Task: estimate the AM05 result for Ag3Al in Cmmm.
Answer: density of states within about 0.2 eV of the Fermi energy 0.270 states/eV per atom, ⟨vF⟩ 9.891 10⁵ m/s, ħω_p (directional average) 7.859 eV and (ρλ)_avg over directions 9.699 10⁻¹⁶ Ω m²

Q: What does HSEsol give for wurtzite SiGe in P63mc?
A: The calculated Eg is 0.91 eV.
Experimentally, Si0.5Ge0.5 (alloy, amorphous) has an optical gap of 1.45 eV (film, hydrogenated a-Si,Ge:H, about 50 at.% Ge, glow discharge, Tauc plot).

Q: What does r2SCAN+rVV10 with HSE06 band edges give for Fm-3m SrS(100) on F-43m TiNiSn(100)?
A: The Ev(film) - Ev(substrate) is -2.64 eV and the Ec(film) - Ec(substrate) is 0.181 eV.

Task: estimate the HSE06 hybrid DFT result for Cu2InAlSe2S2 in C2.
Answer: magnetic moment 0.00 μ_B/atom

Task: estimate the r2SCAN meta-GGA result for BaZn2AlSi in Imm2.
Answer: absorption cross section per unit volume of a small sphere in water from 400 to 700 nm 11 μm²/μm³ and absorption cross section per unit volume of a small sphere in water from 700 to 1350 nm 6.7 μm²/μm³

Task: estimate the r2SCAN+rVV10 result for Pb2SnAt6 in C2/m.
Answer: depth of the monolayer conduction band minimum below the vacuum level 3.73 eV, out-of-plane distance between a layer's outermost nuclei 3.96 Å, strain ε of the layer when freed from the bulk 0.0 %, interlayer spacing in the crystal 7.23 Å and minimum interatomic separation between neighbouring layers 4.21 Å

Q: What does r2SCAN+rVV10 with HSE06 band edges give for the cubic CdTe(111)A/hexagonal MoTe2(0001) interface, coincidence cell 2?
A: The Ev(film) - Ev(substrate) is -0.579 eV and the Ec(film) - Ec(substrate) is -0.496 eV.
When the interface of MoTe2 with CdTe is measured, the valence band offset is 0.03 eV (MoTe2's edge is the higher, CdTe(111) film on MoTe2(0001), photoemission).

Task: estimate the DFT (PBEsol) result for Rb2SiH6 in Fm-3m (ε_biax = -3% in the (111) plane).
Answer: mean atomic volume 13.5 Å^3/atom